DFT results

beta-Ge3N4 [P63/m]; r²SCAN; unit-cell volume 172.6 Å³; number of formula units Z 2
tetradymite-type Sb₂SeTe₂ [R3̄m, No. 166]; optPBE-vdW; unit-cell volume (hexagonal axes, Z = 3) 487.6 Å³
IrSiSe [P2₁/c, No. 14]; r²SCAN; unit-cell volume (Z = 4) 208.1 Å³
TiSn₂S₂Te₃Se [Cm, No. 8]; rev-vdW-DF2; unit-cell volume 488.3 Å³; number of atoms in the cell 18; volume per atom 27.13 Å³
MoNi₂Rh [I4̄m2, No. 119]; r²SCAN; unit-cell volume 99.68 Å³; number of atoms in the cell 8
AlGaWO₆ [P3̄1c, No. 163]; GGA-PBEsol; unit-cell volume 178.5 Å³; number of formula units Z 2
Zn2GaTaN4 [Pmn21]; r²SCAN; unit-cell volume 195.5 Å³; number of formula units Z 2
Sr₂ZrTiO₆ [I4/m, No. 87]; GGA-PBE; unit-cell volume 264.4 Å³; number of formula units Z 2; volume per atom 13.22 Å³